Simulation summary

| Compound | Space group | Functional | Result |
|---|---|---|---|
| EuAg16Hg7Ge8Te16Se16 | P2 | r²SCAN+rVV10 | unit-cell volume (64 atoms) 1830 Å³ |
| Nb2MnNi3 | P63/mmc | DFT (r2SCAN) | unit-cell volume 158.6 Å³; number of atoms in the cell 12; volume per atom 13.22 Å³ |
| La3Al5TaO14 | C2 | DFT (r2SCAN) | unit-cell volume 584.7 Å³; number of atoms in the cell 46 |
| vanadium diphosphide | P6/mmm | SG4 | unit-cell volume 37.42 Å³; number of atoms in the cell 3; volume per atom 12.47 Å³ |